First-principles data

formula, symmetry, theory, remark, result
LaSiP3, P21/c, HSE06 + SOC, -, "undoped electrical conductivity over relaxation time along the best-conducting direction at 900 K 0.0061 ×10¹⁸ per Ω m s; relaxation-time-normalized conductivity at 900 K (undoped, second-highest principal value) 0.0060 ×10¹⁸ per Ω m s; undoped electrical conductivity over relaxation time along the third principal axis at 900 K 0.0017 ×10¹⁸ per Ω m s"
DyRh₃Si₂, No. 191, r2SCAN + SOC, "The undoped crystal's own electrons and holes change the coefficient by 10 μV/K or more up to 10²¹ per cm³ at 300 K, up to 10²¹ at 600 K and up to 10²¹ at 900 K, and the second set's often at heavier doping and lower temperature too. Those values, of which some even have their sign reversed, hang on the overlap, and on giving electrons and holes the same relaxation time", undoped electrical conductivity over relaxation time at 300 K 530 ×10¹⁸ per Ω m s; undoped electrical conductivity over relaxation time at 600 K 540 ×10¹⁸ per Ω m s; undoped electrical conductivity over relaxation time at 900 K 550 ×10¹⁸ per Ω m s
ordered Hg₀.₅Cd₀.₅Te₀.₅Se₀.₅, No. 160, r2SCAN + SOC, "The undoped crystal's own electrons and holes change the coefficient by 10 μV/K or more up to 10¹⁹ per cm³ at 300 K, up to 10¹⁹ at 600 K and up to 10²⁰ at 900 K, and the second set's often at heavier doping and lower temperature too. Those values, of which some even have their sign reversed, hang on the overlap, and on giving electrons and holes the same relaxation time. r2SCAN can close a real gap. HSE06 gives these bands a gap of 0.10 eV", undoped electrical conductivity over relaxation time along the a axis at 300 K 0.78 ×10¹⁸ per Ω m s; undoped electrical conductivity over relaxation time along the a axis at 600 K 1.9 ×10¹⁸ per Ω m s; undoped electrical conductivity over relaxation time along the a axis at 900 K 3.3 ×10¹⁸ per Ω m s; c-axis electrical conductivity per relaxation time σ/τ of the undoped material at 300 K 0.32 ×10¹⁸ per Ω m s; c-axis electrical conductivity per relaxation time σ/τ of the undoped material at 600 K 0.99 ×10¹⁸ per Ω m s; c-axis electrical conductivity per relaxation time σ/τ of the undoped material at 900 K 1.9 ×10¹⁸ per Ω m s
molybdenum sulfide selenide (MoSeS), No. 164, r2SCAN + SOC, "The undoped crystal's own electrons and holes change the coefficient by 10 μV/K or more up to 10¹⁹ per cm³ at 900 K, and the second set's often at heavier doping and lower temperature too. Those values hang on the gap, and on giving electrons and holes the same relaxation time. r2SCAN usually makes a gap too narrow. HSE06 gives these bands a gap of 1.29 eV", undoped electrical conductivity over relaxation time at 600 K 0.0023 ×10¹⁸ per Ω m s; undoped electrical conductivity over relaxation time at 900 K 0.066 ×10¹⁸ per Ω m s
anti-La2O3-type Mg₃Sb₂, -, r2SCAN + SOC, "The undoped crystal's own electrons and holes change the coefficient by 10 μV/K or more up to 10¹⁸ per cm³ at 600 K and up to 10¹⁹ at 900 K, and the second set's often at heavier doping and lower temperature too. Those values, of which some even have their sign reversed, hang on the gap, and on giving electrons and holes the same relaxation time. r2SCAN usually makes a gap too narrow. HSE06 gives these bands a gap of 0.48 eV", undoped electrical conductivity over relaxation time along the a axis at 300 K 0.00015 ×10¹⁸ per Ω m s; undoped electrical conductivity over relaxation time along the a axis at 600 K 0.052 ×10¹⁸ per Ω m s; undoped electrical conductivity over relaxation time along the a axis at 900 K 0.49 ×10¹⁸ per Ω m s; c-axis electrical conductivity per relaxation time σ/τ of the undoped material at 300 K 0.00041 ×10¹⁸ per Ω m s; c-axis electrical conductivity per relaxation time σ/τ of the undoped material at 600 K 0.11 ×10¹⁸ per Ω m s; c-axis electrical conductivity per relaxation time σ/τ of the undoped material at 900 K 0.88 ×10¹⁸ per Ω m s
BaMg₂Pb₂, No. 129, r2SCAN + SOC, "The undoped crystal's own electrons and holes change the coefficient by 10 μV/K or more up to 10²¹ per cm³ at 300 K, up to 10²¹ at 600 K and up to 10²¹ at 900 K, and the second set's often at heavier doping and lower temperature too. Those values, of which some even have their sign reversed, hang on the overlap, and on giving electrons and holes the same relaxation time. r2SCAN can close a real gap. HSE06 gives these bands no gap", undoped electrical conductivity over relaxation time along the a axis at 300 K 360 ×10¹⁸ per Ω m s; undoped electrical conductivity over relaxation time along the a axis at 600 K 340 ×10¹⁸ per Ω m s; undoped electrical conductivity over relaxation time along the a axis at 900 K 330 ×10¹⁸ per Ω m s; c-axis electrical conductivity per relaxation time σ/τ of the undoped material at 300 K 9.6 ×10¹⁸ per Ω m s; c-axis electrical conductivity per relaxation time σ/τ of the undoped material at 600 K 10 ×10¹⁸ per Ω m s; c-axis electrical conductivity per relaxation time σ/τ of the undoped material at 900 K 11 ×10¹⁸ per Ω m s
Ba₆Hf₅S₁₆, No. 139, HSE06 + SOC, -, undoped electrical conductivity over relaxation time at 900 K 0.0032 ×10¹⁸ per Ω m s
Ba₂P₇Br, No. 11, r2SCAN + SOC, -, undoped electrical conductivity over relaxation time at 900 K 0.00024 ×10¹⁸ per Ω m s
Cu₂CdSiSe₄, No. 121, HSE06 + SOC, -, undoped electrical conductivity over relaxation time along the a axis at 900 K 0.00073 ×10¹⁸ per Ω m s; c-axis electrical conductivity per relaxation time σ/τ of the undoped material at 900 K 0.00069 ×10¹⁸ per Ω m s
wurtz-stannite Ag₂CdGeS₄, -, r2SCAN + SOC, "The undoped crystal's own electrons and holes change the coefficient by 10 μV/K or more up to 10¹⁸ per cm³ at 900 K, and the second set's often at heavier doping and lower temperature too. Those values hang on the gap, and on giving electrons and holes the same relaxation time. r2SCAN usually makes a gap too narrow. HSE06 gives these bands a gap of 1.75 eV", undoped electrical conductivity over relaxation time along the a axis at 600 K 0.00018 ×10¹⁸ per Ω m s; undoped electrical conductivity over relaxation time along the a axis at 900 K 0.011 ×10¹⁸ per Ω m s; intrinsic b-axis conductivity per unit relaxation time (σb/τ) at T = 600 K 0.00013 ×10¹⁸ per Ω m s; intrinsic b-axis conductivity per unit relaxation time (σb/τ) at T = 900 K 0.0084 ×10¹⁸ per Ω m s; c-axis electrical conductivity per relaxation time σ/τ of the undoped material at 600 K 0.00014 ×10¹⁸ per Ω m s; c-axis electrical conductivity per relaxation time σ/τ of the undoped material at 900 K 0.0088 ×10¹⁸ per Ω m s
BaAg₂SiTe₃Se, No. 1, HSE06 + SOC, -, undoped electrical conductivity over relaxation time along the third principal axis at 300 K 1.7e-05 ×10¹⁸ per Ω m s; undoped electrical conductivity over relaxation time along the third principal axis at 600 K 0.0094 ×10¹⁸ per Ω m s; undoped electrical conductivity over relaxation time along the third principal axis at 900 K 0.098 ×10¹⁸ per Ω m s
BiAsSe₃, No. 11, r2SCAN + SOC, "The undoped crystal's own electrons and holes change the coefficient by 10 μV/K or more up to 10¹⁹ per cm³ at 600 K and up to 10²⁰ at 900 K, and the second set's often at heavier doping and lower temperature too. Those values hang on the gap, and on giving electrons and holes the same relaxation time. r2SCAN usually makes a gap too narrow. HSE06 gives these bands a gap of 0.67 eV", "undoped electrical conductivity over relaxation time along the best-conducting direction at 300 K 0.00089 ×10¹⁸ per Ω m s; undoped electrical conductivity over relaxation time along the best-conducting direction at 600 K 0.16 ×10¹⁸ per Ω m s; undoped electrical conductivity over relaxation time along the best-conducting direction at 900 K 1.1 ×10¹⁸ per Ω m s; relaxation-time-normalized conductivity at 300 K (undoped, second-highest principal value) 0.00028 ×10¹⁸ per Ω m s; relaxation-time-normalized conductivity at 600 K (undoped, second-highest principal value) 0.062 ×10¹⁸ per Ω m s; relaxation-time-normalized conductivity at 900 K (undoped, second-highest principal value) 0.54 ×10¹⁸ per Ω m s"
Sb₂AsS₂, No. 12, r2SCAN + SOC, "The undoped crystal's own electrons and holes change the coefficient by 10 μV/K or more up to 10¹⁸ per cm³ at 600 K and up to 10¹⁹ at 900 K, and the second set's often at heavier doping and lower temperature too. Those values, of which some even have their sign reversed, hang on the gap, and on giving electrons and holes the same relaxation time. r2SCAN usually makes a gap too narrow. HSE06 gives these bands a gap of 0.59 eV", undoped electrical conductivity over relaxation time at 300 K 0.0019 ×10¹⁸ per Ω m s; undoped electrical conductivity over relaxation time at 600 K 0.14 ×10¹⁸ per Ω m s; undoped electrical conductivity over relaxation time at 900 K 0.72 ×10¹⁸ per Ω m s
SrMg2CrN4, Pmn21, r2SCAN + SOC, -, undoped electrical conductivity over relaxation time along the a axis at 900 K 0.00016 ×10¹⁸ per Ω m s; intrinsic b-axis conductivity per unit relaxation time (σb/τ) at T = 900 K 9e-05 ×10¹⁸ per Ω m s; c-axis electrical conductivity per relaxation time σ/τ of the undoped material at 900 K 0.00015 ×10¹⁸ per Ω m s
orthorhombic inverse perovskite Ca₃SiO, No. 62, HSE06 + SOC, -, undoped electrical conductivity over relaxation time along the a axis at 300 K 8.7e-06 ×10¹⁸ per Ω m s; undoped electrical conductivity over relaxation time along the a axis at 600 K 0.013 ×10¹⁸ per Ω m s; undoped electrical conductivity over relaxation time along the a axis at 900 K 0.18 ×10¹⁸ per Ω m s
ordered GeTe₀.₅Se₀.₅, No. 6, HSE06 + SOC, -, "undoped electrical conductivity over relaxation time along the best-conducting direction at 300 K 0.096 ×10¹⁸ per Ω m s; undoped electrical conductivity over relaxation time along the best-conducting direction at 600 K 0.88 ×10¹⁸ per Ω m s; undoped electrical conductivity over relaxation time along the best-conducting direction at 900 K 3.1 ×10¹⁸ per Ω m s; relaxation-time-normalized conductivity at 300 K (undoped, second-highest principal value) 0.077 ×10¹⁸ per Ω m s; relaxation-time-normalized conductivity at 600 K (undoped, second-highest principal value) 0.75 ×10¹⁸ per Ω m s; relaxation-time-normalized conductivity at 900 K (undoped, second-highest principal value) 2.3 ×10¹⁸ per Ω m s"
BaCu2SnS4, P3121, r2SCAN + SOC, "The undoped crystal's own electrons and holes change the coefficient by 10 μV/K or more up to 10¹⁹ per cm³ at 900 K, and the second set's often at heavier doping and lower temperature too. Those values, of which some even have their sign reversed, hang on the gap, and on giving electrons and holes the same relaxation time. r2SCAN usually makes a gap too narrow. HSE06 gives these bands a gap of 1.60 eV", undoped electrical conductivity over relaxation time along the a axis at 600 K 0.0032 ×10¹⁸ per Ω m s; undoped electrical conductivity over relaxation time along the a axis at 900 K 0.065 ×10¹⁸ per Ω m s; c-axis electrical conductivity per relaxation time σ/τ of the undoped material at 600 K 0.0026 ×10¹⁸ per Ω m s; c-axis electrical conductivity per relaxation time σ/τ of the undoped material at 900 K 0.054 ×10¹⁸ per Ω m s
Janus SnSeS, -, HSE06 + SOC, -, undoped electrical conductivity over relaxation time at 900 K 0.0018 ×10¹⁸ per Ω m s
CuScTe2, C2/m, r2SCAN + SOC, "The undoped crystal's own electrons and holes change the coefficient by 10 μV/K or more up to 10¹⁸ per cm³ at 300 K, up to 10¹⁹ at 600 K and up to 10²⁰ at 900 K, and the second set's often at heavier doping and lower temperature too. Those values hang on the gap, and on giving electrons and holes the same relaxation time. r2SCAN usually makes a gap too narrow. HSE06 gives these bands a gap of 0.48 eV", undoped electrical conductivity over relaxation time at 300 K 0.20 ×10¹⁸ per Ω m s; undoped electrical conductivity over relaxation time at 600 K 1.7 ×10¹⁸ per Ω m s; undoped electrical conductivity over relaxation time at 900 K 4.6 ×10¹⁸ per Ω m s
ordered AgInSe₁.₅S₀.₅, No. 5, r2SCAN + SOC, "The undoped crystal's own electrons and holes change the coefficient by 10 μV/K or more up to 10¹⁸ per cm³ at 600 K and up to 10¹⁹ at 900 K, and the second set's often at heavier doping and lower temperature too. Those values, of which some even have their sign reversed, hang on the gap, and on giving electrons and holes the same relaxation time. r2SCAN usually makes a gap too narrow. HSE06 gives these bands a gap of 1.15 eV", "undoped electrical conductivity over relaxation time along the best-conducting direction at 600 K 0.010 ×10¹⁸ per Ω m s; undoped electrical conductivity over relaxation time along the best-conducting direction at 900 K 0.15 ×10¹⁸ per Ω m s; relaxation-time-normalized conductivity at 600 K (undoped, second-highest principal value) 0.0080 ×10¹⁸ per Ω m s; relaxation-time-normalized conductivity at 900 K (undoped, second-highest principal value) 0.12 ×10¹⁸ per Ω m s; undoped electrical conductivity over relaxation time along the third principal axis at 600 K 0.0078 ×10¹⁸ per Ω m s; undoped electrical conductivity over relaxation time along the third principal axis at 900 K 0.12 ×10¹⁸ per Ω m s"
hexagonal Rb₃Bi, -, HSE06 + SOC, -, undoped electrical conductivity over relaxation time along the a axis at 300 K 1.3 ×10¹⁸ per Ω m s; undoped electrical conductivity over relaxation time along the a axis at 600 K 3.4 ×10¹⁸ per Ω m s; undoped electrical conductivity over relaxation time along the a axis at 900 K 5.8 ×10¹⁸ per Ω m s; c-axis electrical conductivity per relaxation time σ/τ of the undoped material at 300 K 2.2 ×10¹⁸ per Ω m s; c-axis electrical conductivity per relaxation time σ/τ of the undoped material at 600 K 4.9 ×10¹⁸ per Ω m s; c-axis electrical conductivity per relaxation time σ/τ of the undoped material at 900 K 7.9 ×10¹⁸ per Ω m s
rhodium diantimonide (RhSb₂), No. 14, r2SCAN + SOC, "The undoped crystal's own electrons and holes change the coefficient by 10 μV/K or more up to 10¹⁹ per cm³ at 300 K, up to 10²⁰ at 600 K and up to 10²⁰ at 900 K, and the second set's often at heavier doping and lower temperature too. Those values, of which some even have their sign reversed, hang on the gap, and on giving electrons and holes the same relaxation time. HSE06 gives these bands a gap of 0.14 eV", undoped electrical conductivity over relaxation time along the third principal axis at 300 K 0.40 ×10¹⁸ per Ω m s; undoped electrical conductivity over relaxation time along the third principal axis at 600 K 3.2 ×10¹⁸ per Ω m s; undoped electrical conductivity over relaxation time along the third principal axis at 900 K 8.5 ×10¹⁸ per Ω m s
HgGa₄P₄Se, No. 160, HSE06 + SOC, -, undoped electrical conductivity over relaxation time along the a axis at 900 K 0.00036 ×10¹⁸ per Ω m s; c-axis electrical conductivity per relaxation time σ/τ of the undoped material at 900 K 0.00025 ×10¹⁸ per Ω m s
beta-TeI, C2/m, r2SCAN + SOC, "The undoped crystal's own electrons and holes change the coefficient by 10 μV/K or more up to 10¹⁸ per cm³ at 600 K and up to 10¹⁹ at 900 K, and the second set's often at heavier doping and lower temperature too. Those values, of which some even have their sign reversed, hang on the gap, and on giving electrons and holes the same relaxation time. r2SCAN usually makes a gap too narrow", "undoped electrical conductivity over relaxation time along the best-conducting direction at 600 K 0.015 ×10¹⁸ per Ω m s; undoped electrical conductivity over relaxation time along the best-conducting direction at 900 K 0.30 ×10¹⁸ per Ω m s; relaxation-time-normalized conductivity at 600 K (undoped, second-highest principal value) 0.0064 ×10¹⁸ per Ω m s; relaxation-time-normalized conductivity at 900 K (undoped, second-highest principal value) 0.12 ×10¹⁸ per Ω m s; undoped electrical conductivity over relaxation time along the third principal axis at 600 K 0.0019 ×10¹⁸ per Ω m s; undoped electrical conductivity over relaxation time along the third principal axis at 900 K 0.030 ×10¹⁸ per Ω m s"